First-principles data

- NaEuCu₂F₈ (space group I422): Slack's formula on r2SCAN's elastic constants lattice thermal conductivity at 300 K from the Slack model 2.5 W m⁻¹ K⁻¹
- CuRhO₂ (space group P6₃/mmc): Slack's formula on r2SCAN's elastic constants lattice thermal conductivity at 300 K from the Slack model 2.7 W m⁻¹ K⁻¹
- Rb5Au3S4 (space group C2): Slack's formula on PBEsol's elastic constants lattice thermal conductivity at 300 K from the Slack model 0.2 W m⁻¹ K⁻¹